Computed values

| formula | space group | theory | permittivity at 633 nm (ε1) | permittivity at 633 nm (ε2) |
|---|---|---|---|---|
| intermetallic Mg4NiCu3 | P4/mmm | r2SCAN meta-GGA | -14 | 22 |
| Ca3Ni2Si7 (calcium nickel silicide) | Cmmm | r2SCAN meta-GGA | -3.1 | 17 |
| Y8CoIr2 | C2/m | r2SCAN meta-GGA | -0.28 | 16 |
| intermetallic SrMg6Ga2 | P4/mmm | r2SCAN meta-GGA | -17 | 24 |
| intermetallic NbNi2Ir | Pmmn | r2SCAN meta-GGA | 8.1 | 34 |
| Sc4Au2O (scandium gold oxide) | I4/mmm | r2SCAN meta-GGA | 4.0 | 13 |
| SrPt3Ge2 (strontium platinum germanide) | P6/mmm | r2SCAN meta-GGA | -7.8 | 13 |
| TlSr2CaCu2O7 | P4/mmm | r2SCAN meta-GGA | 3.0 | 1.4 |
| intermetallic Pd7AuGa2 | I4/mmm | r2SCAN meta-GGA | -5.2 | 17 |
| NbWSi4 (niobium tungsten silicide) | C2/m | r2SCAN meta-GGA | 21 | 10 |
| intermetallic BaMg4Ag4 | I4/m | r2SCAN meta-GGA | -11 | 8.5 |
| Gd2RuOsP2O2 | P-4m2 | r2SCAN meta-GGA | 15 | 14 |
| Sc3IrAl3Si2 (scandium iridium aluminum silicide) | P-62m | r2SCAN meta-GGA | 13 | 21 |
| intermetallic Nb3WMo2 | Imma | r2SCAN meta-GGA | -3.8 | 19 |
| intermetallic AgAu4ZnAl2 | R-3m | r2SCAN meta-GGA | -14 | 20 |
| intermetallic AgAu5 | P-62m | r2SCAN meta-GGA | -11 | 3.1 |
| intermetallic Sr3Al4Sn2 | P-62m | r2SCAN meta-GGA | -2.0 | 29 |
| Mn2ZnC (manganese zinc carbide) | R3m | r2SCAN meta-GGA | 0.78 | 19 |
| intermetallic Ti3TaW | C2/m | r2SCAN meta-GGA | -0.90 | 19 |
| YAgGa3 | I-4m2 | r2SCAN meta-GGA | 0.42 | 21 |
| Y2Pt3Al4Si (yttrium platinum aluminum silicide) | P-4m2 | r2SCAN meta-GGA | -3.7 | 17 |
| intermetallic AgGa5Al2 | P1 | r2SCAN meta-GGA | -34 | 36 |
| intermetallic PtZn2Al6 | Immm | r2SCAN meta-GGA | 9.3 | 11 |
| ordered Ti2In0.5Al0.5C | P-6m2 | r2SCAN meta-GGA | 8.0 | 20 |